DFT results

Task: estimate the HSE06 result for Mg4LaAg (P4/mmm).
Answer: lowest optical phonon at the zone centre (negative if imaginary) 65.15 cm⁻¹